NpTa2N4 (space group Cmcm) / r²SCAN / Ta–N nearest-neighbor distance: 2.02 Å / Np–N nearest-neighbor distance: 2.44 Å
La2Cu2O5 (space group P4_2/m) / r²SCAN+U / Cu–O nearest-neighbor distance: 1.97 Å / La–O nearest-neighbor distance: 2.37 Å
Sr2CuAu6Al (space group C2/m) / r²SCAN / Au–Al nearest-neighbor distance: 2.55 Å / Cu–Au nearest-neighbor distance: 2.57 Å / Sr–Au nearest-neighbor distance: 3.19 Å
SrGe2B2O8 (space group Pnma) / r²SCAN / B–O nearest-neighbor distance: 1.45 Å / Ge–O nearest-neighbor distance: 1.74 Å / Sr–O nearest-neighbor distance: 2.52 Å
Pd5Te7 (space group C2/m) / r²SCAN / Pd–Te nearest-neighbor distance: 2.65 Å
Pd3Si (space group I-4) / r²SCAN / Pd–Si nearest-neighbor distance: 2.41 Å
Li7Ni5O12 (space group C2) / r²SCAN+U / Ni–O nearest-neighbor distance: 1.87 Å / Li–O nearest-neighbor distance: 1.99 Å
YNi6As4 (space group P-6m2) / r²SCAN / Ni–As nearest-neighbor distance: 2.32 Å / Y–As nearest-neighbor distance: 2.90 Å
Sc2Co3Si5 (space group C2/c) / r²SCAN / Co–Si nearest-neighbor distance: 2.20 Å / Sc–Si nearest-neighbor distance: 2.78 Å
Li6FeCl8 (space group I4/mmm) / r²SCAN+U / Fe–Cl nearest-neighbor distance: 2.48 Å / Li–Cl nearest-neighbor distance: 2.56 Å
KLiPbO2 (space group C2/m) / r²SCAN+rVV10 / Li–O nearest-neighbor distance: 1.90 Å / Pb–O nearest-neighbor distance: 2.14 Å / K–O nearest-neighbor distance: 2.72 Å
C19H13BrO3S (space group P-1) / r²SCAN+rVV10 / C–H nearest-neighbor distance: 1.08 Å / C–O nearest-neighbor distance: 1.36 Å / shortest C–C distance: 1.37 Å / O–S nearest-neighbor distance: 1.44 Å / C–Br nearest-neighbor distance: 1.91 Å
Sr3Zn7Ga4 (space group C2/m) / r²SCAN / Zn–Ga nearest-neighbor distance: 2.59 Å / shortest Zn–Zn distance: 2.61 Å / Sr–Ga nearest-neighbor distance: 3.15 Å / Sr–Zn nearest-neighbor distance: 3.17 Å
NaLiMgSi (space group F-43m) / r²SCAN / Li–Si nearest-neighbor distance: 2.87 Å / Na–Li nearest-neighbor distance: 2.87 Å / Na–Mg nearest-neighbor distance: 2.87 Å
Cu3Ga4Se8 (space group P-4) / r²SCAN / Cu–Se nearest-neighbor distance: 2.39 Å / Ga–Se nearest-neighbor distance: 2.39 Å
Zr2RuPdBi2 (space group I-42d) / r²SCAN / Zr–Ru nearest-neighbor distance: 2.75 Å / Ru–Bi nearest-neighbor distance: 2.78 Å / Pd–Bi nearest-neighbor distance: 2.80 Å